First-principles data

We ran PET-OMAD-S (machine-learned potential) on tetragonal ordered Sn₀.₅Ge₀.₅Te [P4/mmm, #123] and found that its volume of the unit cell is 113.4 Å³, its number of atoms in the cell is 4 and its volume per atom is 28.35 Å³.
When MgTi2O5 [Cmcm] is calculated with PET-OMat-S (machine-learned potential), the cell volume is 432.9 Å³ and the number of atoms in the cell is 32.